Within PET-MAD-S 1.6 (machine-learned potential), AlBP2 [P-4m2, No. 115] is found to have an average κ_L at 300 K of 107.1 W/(m·K), a κ_lat ⊥ c at 300 K of 113.9 W/(m·K), a phonon thermal conductivity along the c-axis at 300 K of 93.33 W/(m·K) and a mean phonon thermal conductivity κ_ph at 300 K, excluding phonon-isotope scattering of 108.8 W/(m·K).